[PBE+D3] laffittite (HgAgAsS3), +1% isotropic strain within the (001) plane: effective mass of electrons = 0.52 m0
[DFT (PBE)] InGaAl2N4 (space group Pm), 1 + 1 superlattice: effective mass of electrons = 0.22 m0
[r2SCAN, without spin-orbit coupling] CsBaSb (space group P63/mmc): effective mass of electrons = 0.33 m0
[PBE+D3] tetragonal AlGa2InP4 (space group P-4m2, No. 115) (remark: doubtful): effective mass of electrons = 0.13 m0
[r2SCAN meta-GGA] trigonal Al2Tl2Sb2O7 (space group P-3m1, No. 164): effective mass of electrons = 0.57 m0
[DFT (PBEsol)] orthorhombic Ga2O3 (space group Cmc2_1, No. 36): effective mass of electrons = 0.33 m0; vs measured: Ga2O3 (β, C2/m): electron mass 0.28 m_e (isotropic average, n-type, optical Hall effect)
[r2SCAN meta-GGA] rhombohedral B6P (space group R-3m, No. 166), -1.2% isotropic strain within the (0001) plane: effective mass of electrons = 0.36 m0
[vdW-DF-cx] cubic Li4HI3 (space group Pm-3m, No. 221): effective mass of electrons = 0.50 m0
[DFT-LDA] trigonal Sn2KCsP2 (space group P3m1, No. 156), 2/2 superlattice: effective mass of electrons = 0.15 m0
[DFT-LDA] trigonal ZnPbNCl (space group P3m1, No. 156), +1.5% isotropic strain within the (0001) plane: effective mass of electrons = 0.37 m0
[r2SCAN meta-GGA] cubic B4As3N (space group P-43m, No. 215): effective mass of electrons = 0.30 m0
[r2SCAN meta-GGA] tetragonal HgMg2SSe2 (space group I-4m2, No. 119): effective mass of electrons = 0.17 m0
[DFT (PBEsol)] wurtzite CdSe: effective mass of electrons = 0.05 m0; vs measured: electron mass 0.13 m_e (mean value)
[PBE+SOC] zinc-blende CdTe (space group F-43m, No. 216), +1% biaxial (001) strain at constant perpendicular cell length: effective mass of electrons = 0.04 m0; vs measured: unstrained CdTe (zincblende, F-43m): electron mass 0.1 m_e (300 K)
[r2SCAN meta-GGA] tetragonal BaHI (space group P4/nmm, No. 129): effective mass of electrons = 0.47 m0
[DFT-LDA] orthorhombic ordered Ta0.5Nb0.5N (space group Imm2, No. 44): effective mass of electrons = 0.45 m0
[r2SCAN meta-GGA] chalcopyrite-type LiPN2, uniaxially strained by -1% along [100]: effective mass of electrons = 0.44 m0
[r2SCAN meta-GGA] cubic MoCaBa2O6 (space group Fm-3m, No. 225): effective mass of electrons = 0.93 m0
[DFT-LDA] trigonal Al2YScO6 (space group P-3m1, No. 164), under 5 GPa: effective mass of electrons = 0.46 m0
[GLLB-SC] wurtzite AlN (space group P63mc), +2% biaxial strain in the (0001) plane: effective mass of electrons = 0.31 m0
[GFN1-xTB (tight binding)] zinc-blende BP (space group F-43m), -1.5% biaxial strain in the (111) plane: effective mass of electrons = 0.52 m0; vs measured: unstrained BP (zincblende, F-43m): electron mass 0.67 m_e (300 K)
[DFT-LDA] monoclinic LuY2Na3S6 (space group C2/m, No. 12) (remark: doubtful): effective mass of electrons = 0.48 m0
[DFT (PBEsol)] rhombohedral BiCsSe2 (space group R-3m, No. 166): effective mass of electrons = 0.17 m0
[DFT (PBE)] rhombohedral ordered Sc0.5In0.5N (space group R3m, No. 160): effective mass of electrons = 0.21 m0
[r2SCAN+rVV10] tetragonal In2MgTe4 (space group P-42m, No. 111): effective mass of electrons = 0.18 m0
[PBE+D3(BJ)+SOC] rock-salt BaS, +1% isotropic strain within the (001) plane (remark: doubtful): effective mass of electrons = 0.44 m0
[MS2] trigonal Mg2CaN2 (space group P-3m1, No. 164): effective mass of electrons = 0.22 m0
[revTPSS] ordered Hf0.5Zr0.5O2 (space group Pmmn, No. 59), -1% isotropic strain within the (001) plane: effective mass of electrons = 0.93 m0
[r2SCAN meta-GGA] zinc-blende GaP (space group F-43m, No. 216), +1.6% biaxial (001) strain at constant perpendicular cell length: effective mass of electrons = 0.33 m0; vs measured: GaP (F-43m): electron mass 0.25 m_e (n-type, cyclotron mass, B along [100], pulsed-field cyclotron resonance)
[PBE+D3(BJ)-ATM] tetragonal ZrSnBa2O6 (space group P4/mmm, No. 123): effective mass of electrons = 0.31 m0
[DFT (PBEsol)] tetragonal AlB2N2P (space group I-4m2, No. 119), +1.2% isotropic strain within the (001) plane: effective mass of electrons = 0.34 m0
[DFT (PBEsol)] monoclinic BiMn2CuSe4 (space group Cm, No. 8), uniaxial [010] strain of +2%, laterally clamped: effective mass of electrons = 0.92 m0